crystal, symmetry, functional, result
Hf2SbSe2, R-3m, r²SCAN+rVV10, "width of the hyperbolic region 0.20 eV; mean ε2 over 800–2500 nm (interband only, no Drude term) 15"
Fm-3m NaF(100) on Fm-3m Rb2PtCl6(100), -, r²SCAN+rVV10, work of separation per unit area 0.179 J m-2; shortest nearest-neighbor distance across the interface 2.76 Å; potential step due to the interface dipole -0.280 eV
Fm-3m NaH(100) on I-42d CuGaS2(103), -, r²SCAN+rVV10 with HSE06 band edges, valence band offset of NaH with respect to CuGaS2 -0.296 eV; conduction band offset of NaH with respect to CuGaS2 2.42 eV
La2Mo2O7, I41/a, r²SCAN+U, volumetric mass density 6.44 g/cm^3; ΔE vs. competing phases -7 meV atom⁻¹